Calculated properties

Cu3 Nb1 S2 Se2 [Cmm2, orthorhombic] was studied in r²SCAN, where its rms deviation of niobium atoms from their equilibrium positions along one axis at 0 K equals 3.4 pm and its rms deviation of niobium atoms from their equilibrium positions along one axis at 300 K equals 7.8 pm.
Within r²SCAN, 3R-MoS2 is found to have an rms deviation of sulfur atoms from their equilibrium positions along one axis at 0 K of 4.4 pm, an rms deviation of sulfur atoms from their equilibrium positions along one axis at 300 K of 7.5 pm, an rms deviation of molybdenum atoms from their equilibrium positions along one axis at 0 K of 3.1 pm and an rms deviation of molybdenum atoms from their equilibrium positions along one axis at 300 K of 6.5 pm.